Computed values

ZnFe<sub>2</sub>Mn (P4/mmm, No. 123) was studied in DFT-r2SCAN, where its manganese electric field gradient (V<sub>zz</sub>) equals -3.88 ×10²¹ V/m², its asymmetry parameter η of the Mn EFG tensor equals 0.00, its magnitude of e²qQ/h at the Mn site equals 31.0 MHz, its highest NQR transition frequency for Mn equals 9.29 MHz, its iron electric field gradient (V<sub>zz</sub>) equals 1.03 ×10²¹ V/m² and its asymmetry parameter η of the Fe EFG tensor equals 0.00. Pd<sub>3</sub>Ca<sub>2</sub>Si (R-3m, No. 166) was studied in MACE-MPA-0 (machine-learned potential), where its stiffness matrix element C44 equals 29.45 GPa and its VRH Poisson's ratio equals 0.310. Within DFT-r2SCAN, MnBiRbTe<sub>3</sub> (P2<sub>1</sub>/m, No. 11) is found to have a Curie-Weiss temperature θ<sub>CW</sub> of -714 K. Within r2SCAN shifted to the HSE06 gap, BaSF6 (C2) is found to have a n(0) of 1.58, an ion-clamped dielectric constant of 2.49, a n at 589 nm of 1.60, a Δn(λ → ∞) of 0.112, a Δn at 589 nm of 0.123 and an Abbe number of 49.